Computed values

We ran DFT-r2SCAN on Nb$_3$NiN in No. 63 and found that its energy above the convex hull is 93 meV atom⁻¹, its cohesion energy is 6.42 eV atom⁻¹, its D(E$_F$) is 1.06 per eV per atom, its band-structure Sommerfeld coefficient γ$_{band}$ is 12.50 mJ/(mol K²) and its volumetric mass density is 8.44 g/cm³.
We ran DFT-r2SCAN on MgSi in No. 63 and found that its energy above the convex hull is 157 meV atom⁻¹, its cohesion energy is 3.19 eV atom⁻¹, its D(E$_F$) is 0.28 per eV per atom, its band-structure Sommerfeld coefficient γ$_{band}$ is 1.32 mJ/(mol K²) and its volumetric mass density is 2.33 g/cm³.